{"compound": "intermetallic SrAgZn", "space_group": "#189", "method": "r2SCAN+D3(BJ)", "volume of the unit cell (9 atoms) [Å³]": 215.8, "volume per atom [Å³]": 23.98}
{"compound": "tantalum vanadium nitride Ta2VN3", "space_group": "#143", "method": "r2SCAN meta-GGA", "volume of the unit cell [Å³]": 129.5, "number of atoms in the cell": 12, "volume per atom [Å³]": 10.79}
{"compound": "intermetallic La2Zn7Ag", "space_group": "#38", "method": "PET-OMat-S (machine-learned potential)", "volume of the unit cell (Z = 2) [Å³]": 407.4, "volume per atom [Å³]": 20.37}
{"compound": "HfZrS4", "space_group": "P-4m2", "method": "r2SCAN meta-GGA", "conventional cell volume (6 atoms) [Å³]": 123.8}
{"compound": "francium bismuth copper bromide Fr2BiCuBr6", "space_group": "#225", "method": "r2SCAN+rVV10", "conventional cell volume [Å³]": 1330, "number of formula units Z": 4, "volume per atom [Å³]": 33.25}
{"compound": "barium gallium oxide Ba3GaO", "space_group": "#62", "method": "r2SCAN+rVV10", "conventional cell volume [Å³]": 621.0, "number of atoms in the cell": 20}
{"compound": "MnNaO7P2", "space_group": "#1", "method": "r2SCAN+U", "unit-cell volume (11 atoms) [Å³]": 122.0}
{"compound": "Sc2GaGe2", "space_group": "P4/mbm", "method": "r2SCAN meta-GGA", "cell volume [Å³]": 184.8, "number of atoms in the cell": 10}
{"compound": "intermetallic Fe2PtPd2Ni3", "space_group": "#25", "method": "EAM (force field)", "cell volume V (8 atoms) [Å³]": 99.81}
{"compound": "As3SiTi2", "space_group": "#115", "method": "r2SCAN meta-GGA", "unit cell volume [Å³]": 96.84, "number of formula units Z": 1}
{"compound": "barium antimonide Ba2Sb", "space_group": "#139", "method": "DFT (PBEsol)", "unit-cell volume (12 atoms) [Å³]": 499.8}
{"compound": "As5B4Sc", "space_group": "#82", "method": "DFT (PBEsol)", "conventional cell volume (20 atoms) [Å³]": 318.0}